Simulation summary

PBEsol+U run on CaCoF4 (I4_1/a) (remark: other calculations of this phase find no net moment) finished: magnetic moment per formula unit = 3.0 μB